Zn0.125Cd0.4375Mg0.4375S/ZnS0.3125Se0.5Te0.1875 on GaAs(001) / HSE06 + spin-orbit coupling / electron barrier from the first layer into the second 0.226 eV / hole barrier from the first layer into the second -1.221 eV / calculated first layer's gap 3.110 eV / calculated second layer's gap 2.115 eV
junction between AlAsP (P fraction 0.5625) and GaPSb (Sb fraction 0.3125) on GaAs(001) / HSE06 + spin-orbit coupling / electron barrier from the first layer into the second 0.480 eV / hole barrier from the first layer into the second -0.927 eV / calculated first layer's gap 1.902 eV / calculated second layer's gap 1.456 eV
junction between GaAsSb (Sb fraction 0.8125) and InAs on InAs(001) / HSE06 + spin-orbit coupling / electron barrier from the first layer into the second -0.649 eV / hole barrier from the first layer into the second 0.527 eV / calculated first layer's gap 0.422 eV / calculated second layer's gap 0.300 eV
AgNbO3/CaHfO3 on CaHfO3(001) / a dielectric-dependent hybrid + spin-orbit coupling (remark: this method failed a lab check: barrier for electrons) / electron barrier from the first layer into the second 3.23 eV
In0.125Al0.875P/GaAs0.6875P0.3125 on GaAs(001) / HSE06 + spin-orbit coupling / electron barrier from the first layer into the second 0.357 eV / hole barrier from the first layer into the second -0.756 eV / calculated first layer's gap 1.949 eV / calculated second layer's gap 1.550 eV
junction between InGaAs (In fraction 0.5) and InAs on In0.5Ga0.5As(001) / HSE06 + spin-orbit coupling / electron barrier from the first layer into the second -0.198 eV / hole barrier from the first layer into the second -0.166 eV / calculated first layer's gap 0.681 eV / calculated second layer's gap 0.317 eV
junction between GaAsP (P fraction 0.8125) and AlP on GaAs0.1875P0.8125(001) / HSE06 + spin-orbit coupling / electron barrier from the first layer into the second -0.617 eV / hole barrier from the first layer into the second 0.726 eV / calculated first layer's gap 2.120 eV / calculated second layer's gap 2.229 eV
junction between AlAs and ZnMgS (Zn fraction 0.25) on GaAs(110) / HSE06 + spin-orbit coupling (remark: this method failed a lab check: barrier for electrons) / electron barrier from the first layer into the second 0.019 eV
junction between Ge and GaAs0.125P0.5625Sb0.3125 on GaAs(110) / HSE06 + spin-orbit coupling (remark: this method failed a lab check: barrier for electrons) / electron barrier from the first layer into the second 0.331 eV
junction between Ba0.5Pb0.5TiO3 and PbSnO3 on PbSnO3(001) / a dielectric-dependent hybrid + spin-orbit coupling (remark: this method failed a lab check: barrier for electrons) / electron barrier from the first layer into the second 0.309 eV
junction between InAsP (P fraction 0.4375) and AlAsSb (Sb fraction 0.4375) on InP(001) / HSE06 + spin-orbit coupling / electron barrier from the first layer into the second 0.807 eV / hole barrier from the first layer into the second -0.021 eV / calculated first layer's gap 0.767 eV / calculated second layer's gap 1.553 eV
junction between Y0.5Bi0.5Al0.25Sc0.75O3 and BaTiO3 on KTa0.75Nb0.25O3(001) / a dielectric-dependent hybrid + spin-orbit coupling (remark: this method failed a lab check: barrier for electrons) / electron barrier from the first layer into the second -1.47 eV
junction between AlAs0.125P0.125Sb0.75 and In0.375Ga0.625P0.4375Sb0.5625 on InP(110) / HSE06 + spin-orbit coupling / electron barrier from the first layer into the second -0.146 eV / hole barrier from the first layer into the second -0.139 eV / calculated first layer's gap 1.090 eV / calculated second layer's gap 0.805 eV
junction between GaAsSb (Sb fraction 0.5) and InAlAs (In fraction 0.5) on InP(001) / HSE06 + spin-orbit coupling / electron barrier from the first layer into the second 0.022 eV / hole barrier from the first layer into the second 0.666 eV / calculated first layer's gap 0.741 eV / calculated second layer's gap 1.429 eV
junction between GaAs and In0.25Al0.75As0.4375P0.5625 on GaAs(001) / HSE06 + spin-orbit coupling / electron barrier from the first layer into the second 0.067 eV / hole barrier from the first layer into the second 0.646 eV / calculated first layer's gap 1.304 eV / calculated second layer's gap 2.017 eV
junction between AlAsSb (Sb fraction 0.375) and AlAs on GaAs0.625Sb0.375(001) / HSE06 + spin-orbit coupling / electron barrier from the first layer into the second -0.223 eV / hole barrier from the first layer into the second 0.492 eV / calculated first layer's gap 1.47 eV / calculated second layer's gap 1.74 eV
junction between AlGaAs (Al fraction 0.375) and In0.125Al0.125Ga0.75As0.8125P0.1875 on GaAs(001) / HSE06 + spin-orbit coupling / electron barrier from the first layer into the second -0.236 eV / hole barrier from the first layer into the second -0.100 eV / calculated first layer's gap 1.812 eV / calculated second layer's gap 1.477 eV
junction between Ge and SiGe (Ge fraction 0.65625) on Si0.03125Ge0.96875(001) / HSE06 + spin-orbit coupling / electron barrier from the first layer into the second -0.177 eV / hole barrier from the first layer into the second 0.216 eV / calculated first layer's gap 0.714 eV / calculated second layer's gap 0.753 eV
junction between InGaP (In fraction 0.5) and In0.5Al0.1875Ga0.3125P on GaAs(001) / HSE06 + spin-orbit coupling / electron barrier from the first layer into the second 0.127 eV / hole barrier from the first layer into the second 0.0936 eV / calculated first layer's gap 1.94 eV / calculated second layer's gap 2.16 eV
junction between Y0.5Bi0.5InO3 and Ca0.5Pb0.5ZrO3 on Ca0.5Pb0.5ZrO3(001) / a dielectric-dependent hybrid + spin-orbit coupling (remark: this method failed a lab check: barrier for electrons) / electron barrier from the first layer into the second 0.382 eV
SrHfO3/KTa0.25Nb0.75O3 on Ba0.5Ca0.5HfO3(001) / a dielectric-dependent hybrid + spin-orbit coupling (remark: this method failed a lab check: barrier for electrons) / electron barrier from the first layer into the second -2.905 eV
β-Al0.75Ga1.25O3/β-Al1.25In0.25Ga0.5O3 on β-Al0.75Ga1.25O3(001) / a dielectric-dependent hybrid + spin-orbit coupling / electron barrier from the first layer into the second -0.025 eV / calculated first layer's gap 5.937 eV / calculated second layer's gap 6.040 eV
junction between LaAl0.5Y0.5O3 and KNbO3 on KNbO3(001) / a dielectric-dependent hybrid + spin-orbit coupling (remark: this method failed a lab check: barrier for electrons) / electron barrier from the first layer into the second -3.693 eV
junction between InAlP (In fraction 0.1875) and AlAsP (P fraction 0.5625) on GaP0.75Sb0.25(110) / HSE06 + spin-orbit coupling / electron barrier from the first layer into the second -0.038 eV / hole barrier from the first layer into the second -0.123 eV / calculated first layer's gap 2.197 eV / calculated second layer's gap 2.035 eV
junction between Ba0.5Sr0.5Hf0.75Sn0.25O3 and La0.5Bi0.5LuO3 on Ba0.5Sr0.5Hf0.75Sn0.25O3(001) / a dielectric-dependent hybrid + spin-orbit coupling (remark: this method failed a lab check: barrier for electrons) / electron barrier from the first layer into the second -1.129 eV
junction between β-(Al0.75In0.25)2O3 and β-(Al0.25Ga0.75)2O3 on β-(Al0.75In0.25)2O3(010) / a dielectric-dependent hybrid + spin-orbit coupling / electron barrier from the first layer into the second -0.325 eV / calculated first layer's gap 6.116 eV / calculated second layer's gap 5.468 eV
Si0.875Sn0.125/Ge0.96875Sn0.03125 on Ge(001) / HSE06 + spin-orbit coupling / electron barrier from the first layer into the second 0.450 eV / calculated second layer's gap 0.614 eV
InAs0.9375Sb0.0625/AlSb on GaSb(001) / HSE06 + spin-orbit coupling / electron barrier from the first layer into the second 1.388 eV / hole barrier from the first layer into the second -0.140 eV / calculated first layer's gap 0.208 eV / calculated second layer's gap 1.456 eV
junction between β-(Al0.125Ga0.875)2O3 and β-(Al0.625Ga0.375)2O3 on β-(Al0.625Ga0.375)2O3(010) / a dielectric-dependent hybrid + spin-orbit coupling / electron barrier from the first layer into the second 1.119 eV / calculated first layer's gap 5.501 eV / calculated second layer's gap 6.737 eV
junction between InP and InGaAs (In fraction 0.5625) on InP(110) / HSE06 + spin-orbit coupling / electron barrier from the first layer into the second -0.321 eV / hole barrier from the first layer into the second -0.455 eV / calculated first layer's gap 1.384 eV / calculated second layer's gap 0.608 eV
junction between GaAsP (P fraction 0.125) and Al0.375Ga0.625As0.5P0.5 on GaAs(001) / HSE06 + spin-orbit coupling / electron barrier from the first layer into the second 0.117 eV / hole barrier from the first layer into the second 0.339 eV / calculated first layer's gap 1.401 eV / calculated second layer's gap 1.857 eV
junction between AlGaAs (Al fraction 0.3125) and AlAsP (P fraction 0.0625) on GaAs(001) / HSE06 + spin-orbit coupling / electron barrier from the first layer into the second -0.165 eV / hole barrier from the first layer into the second 0.434 eV / calculated first layer's gap 1.72 eV / calculated second layer's gap 1.99 eV